Calculated properties

crystal	space group	functional	result
Mg3Ni	P42/mnm, No. 136	r2SCAN meta-GGA	Drude plasma frequency 4.13 eV; root-mean-square Fermi velocity 4.79 ×10⁵ m/s; ρ·λ 15.3 ×10⁻¹⁶ Ω m²; minimum unscreened plasma frequency 3.79 eV; largest principal plasma frequency 4.29 eV; ρ_0λ along the best axis 14.1 ×10⁻¹⁶ Ω m²
Ag2ZnGa3	C2/m, No. 12	r2SCAN meta-GGA	Drude plasma frequency 7.73 eV; root-mean-square Fermi velocity 11.6 ×10⁵ m/s; ρ·λ 10.1 ×10⁻¹⁶ Ω m²; minimum unscreened plasma frequency 6.52 eV; largest principal plasma frequency 8.37 eV; ρ_0λ along the best axis 8.70 ×10⁻¹⁶ Ω m²
Ba2Pd4CuSb3	P-4m2, No. 115	r2SCAN meta-GGA	Drude plasma frequency 3.88 eV; root-mean-square Fermi velocity 5.22 ×10⁵ m/s; ρ·λ 18.2 ×10⁻¹⁶ Ω m²; minimum unscreened plasma frequency 2.99 eV; largest principal plasma frequency 4.26 eV; ρ_0λ along the best axis 14.9 ×10⁻¹⁶ Ω m²
EuSc2Te4	P2/m	r²SCAN+rVV10	Drude plasma frequency 0.56 eV; root-mean-square Fermi velocity 1.77 ×10⁵ m/s; ρ·λ 370 ×10⁻¹⁶ Ω m²; minimum unscreened plasma frequency 0.32 eV; largest principal plasma frequency 0.66 eV; ρ_0λ along the best axis 287 ×10⁻¹⁶ Ω m²
Y2NbRu2	Immm, No. 71	r2SCAN meta-GGA	Drude plasma frequency 4.37 eV; root-mean-square Fermi velocity 4.50 ×10⁵ m/s; ρ·λ 12.3 ×10⁻¹⁶ Ω m²; minimum unscreened plasma frequency 2.97 eV; largest principal plasma frequency 4.94 eV; ρ_0λ along the best axis 9.61 ×10⁻¹⁶ Ω m²
CoNi	I41/amd, No. 141	r2SCAN meta-GGA	Drude plasma frequency 7.05 eV; root-mean-square Fermi velocity 5.22 ×10⁵ m/s; ρ·λ 6.58 ×10⁻¹⁶ Ω m²; minimum unscreened plasma frequency 6.93 eV; largest principal plasma frequency 7.27 eV; ρ_0λ along the best axis 6.08 ×10⁻¹⁶ Ω m²
SrCuZnGa	R3m, No. 160	r2SCAN meta-GGA	Drude plasma frequency 5.14 eV; root-mean-square Fermi velocity 6.33 ×10⁵ m/s; ρ·λ 13.8 ×10⁻¹⁶ Ω m²; minimum unscreened plasma frequency 3.30 eV; largest principal plasma frequency 5.85 eV; ρ_0λ along the best axis 11.1 ×10⁻¹⁶ Ω m²
Ba2LaSe3	P-3m1, No. 164	r²SCAN+rVV10	Drude plasma frequency 2.73 eV; root-mean-square Fermi velocity 5.55 ×10⁵ m/s; ρ·λ 37.3 ×10⁻¹⁶ Ω m²; minimum unscreened plasma frequency 1.47 eV; largest principal plasma frequency 3.17 eV; ρ_0λ along the best axis 27.7 ×10⁻¹⁶ Ω m²
Mg2FeGa3	Cmcm, No. 63	r2SCAN meta-GGA	Drude plasma frequency 4.65 eV; root-mean-square Fermi velocity 7.07 ×10⁵ m/s; ρ·λ 17.3 ×10⁻¹⁶ Ω m²; minimum unscreened plasma frequency 4.15 eV; largest principal plasma frequency 5.17 eV; ρ_0λ along the best axis 15.2 ×10⁻¹⁶ Ω m²
MgIn5S8	F-43m	r2SCAN meta-GGA	Drude plasma frequency 2.81 eV; root-mean-square Fermi velocity 5.89 ×10⁵ m/s; ρ·λ 37.5 ×10⁻¹⁶ Ω m²
AuSn4Sb	Cmcm, No. 63	r2SCAN meta-GGA	Drude plasma frequency 6.13 eV; root-mean-square Fermi velocity 9.57 ×10⁵ m/s; ρ·λ 13.1 ×10⁻¹⁶ Ω m²; minimum unscreened plasma frequency 4.38 eV; largest principal plasma frequency 7.28 eV; ρ_0λ along the best axis 9.63 ×10⁻¹⁶ Ω m²
CoTi4Se8	C2/m, No. 12	r2SCAN meta-GGA	Drude plasma frequency 1.90 eV; root-mean-square Fermi velocity 2.86 ×10⁵ m/s; ρ·λ 40.4 ×10⁻¹⁶ Ω m²; minimum unscreened plasma frequency 1.11 eV; largest principal plasma frequency 2.23 eV; ρ_0λ along the best axis 29.9 ×10⁻¹⁶ Ω m²
Cu4AuSi	Imma, No. 74	r2SCAN meta-GGA	Drude plasma frequency 6.82 eV; root-mean-square Fermi velocity 8.65 ×10⁵ m/s; ρ·λ 9.58 ×10⁻¹⁶ Ω m²; minimum unscreened plasma frequency 5.87 eV; largest principal plasma frequency 7.29 eV; ρ_0λ along the best axis 8.54 ×10⁻¹⁶ Ω m²
ThPb	I41/amd, No. 141	r2SCAN meta-GGA	Drude plasma frequency 4.41 eV; root-mean-square Fermi velocity 5.14 ×10⁵ m/s; ρ·λ 13.7 ×10⁻¹⁶ Ω m²; minimum unscreened plasma frequency 4.31 eV; largest principal plasma frequency 4.62 eV; ρ_0λ along the best axis 13.5 ×10⁻¹⁶ Ω m²
SrPd4CuIn2	R-3m, No. 166	r2SCAN meta-GGA	Drude plasma frequency 5.65 eV; root-mean-square Fermi velocity 7.23 ×10⁵ m/s; ρ·λ 12.0 ×10⁻¹⁶ Ω m²; minimum unscreened plasma frequency 4.00 eV; largest principal plasma frequency 6.32 eV; ρ_0λ along the best axis 9.59 ×10⁻¹⁶ Ω m²
DyPt4In	F-43m, No. 216	r2SCAN meta-GGA	Drude plasma frequency 3.73 eV; root-mean-square Fermi velocity 4.07 ×10⁵ m/s; ρ·λ 15.0 ×10⁻¹⁶ Ω m²